Simulation summary

Sn2Te3 in No. 166 by r²SCAN+rVV10 (remark: doubtful: it relaxed to a cell whose proportions differ from the given one's by over 8%) => volume 32.7 Å³/atom
D019 trititanium aluminide by r²SCAN, for the best-conducting or the mean polarisation (remark: above a zero of ε1 at 1.59 eV that is too damped to count) => energy of the lowest plasmon for the best-conducting or the mean polarisation 6.03 eV
KZn2(BO3)Cl2 in No. 155 by DFT-r2SCAN => vibrational free energy (50 K) 65 meV/atom, vibrational free energy (100 K) 62 meV/atom, vibrational free energy (200 K) 45 meV/atom, vibrational free energy (298 K) 21 meV/atom, vibrational free energy (600 K) -90 meV/atom, vibrational free energy (1000 K) -292 meV/atom
beta-MoSi2 in P6222 by HSE06 with spin–orbit coupling => undoped conductivity over relaxation time (a, 300 K) 8.4e-05 ×10¹⁸ per Ω m s, undoped conductivity over relaxation time (a, 600 K) 0.043 ×10¹⁸ per Ω m s, undoped conductivity over relaxation time (a, 900 K) 0.43 ×10¹⁸ per Ω m s, undoped conductivity over relaxation time (c, 300 K) 8.5e-05 ×10¹⁸ per Ω m s, undoped conductivity over relaxation time (c, 600 K) 0.043 ×10¹⁸ per Ω m s, undoped conductivity over relaxation time (c, 900 K) 0.45 ×10¹⁸ per Ω m s
Lu4HfMo3O14 in R-3 by r²SCAN+U => shear modulus 94 GPa, Young's modulus 244 GPa
SrNb2F11 in No. 72 by DFT-r2SCAN => electrons per atom (filled shells, Nb 4d) 2.3, band centre from the Fermi level (filled shells, Nb 4d) -7.44 eV, electrons per atom (filled shells, F 2p) 5.5, band centre from the Fermi level (filled shells, F 2p) -6.69 eV
CrNiPt3 in Cmcm by DFT-r2SCAN => field gradient Vzz (Cr) -0.41 ×10²¹ V/m², quadrupole coupling size (Cr) 1.50 MHz, highest NQR line (Cr) 0.794 MHz, field gradient Vzz (Ni) -3.41 ×10²¹ V/m², field gradient's asymmetry (Ni) 0.96
HfRh4Al3 in R-3m, (0001) surface, ending in half a plane of Rh over Al, Rh, Al, Rh and Hf and, on the other side, ending in half a plane of Rh over Al, Rh and Hf by DFT-r2SCAN => mean surface energy 2.05 J/m², mean tensile surface stress averaged over directions 1.4 N/m
Li6O2Te in No. 162 by DFT-HSE06 => calculated least direct gap 3.61 eV, calculated band gap with spin-orbit coupling 3.38 eV, density 2.53 g/cm³, energy above competing phases 16 meV/atom
MgNiFeSnSe4 in No. 11 by r²SCAN+rVV10 => net magnetic moment 0.00 μB/atom
Cs2HgSiTe4 in P2/c by r²SCAN+rVV10 => volume 40.7 Å³/atom
wurtzite aluminum nitride, Si(Al)-Zr(Al) by PBE0 => binding energy (positive if they attract) (Si_Al(+1) + Zr_Al(+1) → Si_Al–Zr_Al(+2)) -0.48 eV, binding energy (positive if they attract) (Si_Al(+1) + Zr_Al(0) → Si_Al–Zr_Al(+1)) 0.21 eV, binding energy (positive if they attract) (Si_Al(+1) + Zr_Al(-1) → Si_Al–Zr_Al(0)) 0.74 eV
SrLu2O4 (strontium lutetium oxide) in No. 62 by DFT-r2SCAN => bulk over shear modulus 1.74, longitudinal sound speed 5.29 km/s, transverse sound speed 3.01 km/s, mean sound speed 3.35 km/s, Debye temperature 415 K, minimum lattice thermal conductivity 1.1 W/(m K)
Ca2YNbO6 in No. 12 by DFT-r2SCAN => energy above hull 41 meV/atom, cohesive energy 6.54 eV/atom, density 4.47 g/cm³
BiFeF6 in No. 148 by r²SCAN+U shifted to the HSE06 gap => onset of direct absorption at 1 per μm 4.28 eV, calculated onset above band gap 0.09 eV, onset of direct absorption at 10 per μm 4.45 eV, direct absorption at 589 nm 0.00 per μm, efficiency of an ideal solar cell 0.5 μm thick by direct absorption 0.0 %
Tl3POS3 in No. 173 by r²SCAN with spin–orbit coupling => valence spin splitting 4 meV, conduction spin splitting 20 meV, conduction spin splitting coefficient α 0.24 eV Å
SrGe6 in No. 166 by r²SCAN+rVV10 => shear modulus 45 GPa, Young's modulus 110 GPa
LiHgInBr4 in No. 12 by r²SCAN+rVV10 => energy above hull 125 meV/atom, cohesive energy 2.51 eV/atom, density 4.61 g/cm³, formation energy with spin-orbit coupling -0.932 eV/atom
Fe3Pd8(1011) surface in No. 139, slab: large by learned potential, on a structure that it relaxed and DFT didn't => adsorption energy of CO by a learned potential, on a structure that it relaxed and DFT didn't -1.55 eV
In2SiF6 in No. 69, holes by HSE06 with spin–orbit coupling => Seebeck coefficient at 900 K (doping 1e+18 per cm³) 654 μV/K, Seebeck coefficient at 900 K (doping 1e+19 per cm³) 456 μV/K, Seebeck coefficient at 900 K (doping 1e+20 per cm³) 261 μV/K, Seebeck coefficient at 900 K (doping 1e+21 per cm³) 94 μV/K
Pd2NiGa in No. 69 by DFT-r2SCAN => resistivity times mean free path along worst axis 18.5 ×10⁻¹⁶ Ω m²
NbRuP in Pnma, (001) surface, ending in Nb over P by DFT-r2SCAN => work function 3.96 eV
amorphous Zn75Sn16In9 oxide by r²SCAN with HSE06's shift (remark: a learned potential made the glass) => refractive index at 633 nm 2.087
SrPdF4 in No. 140 by DD-RSH-CAM => calculated gap between filled and empty levels 7.677 eV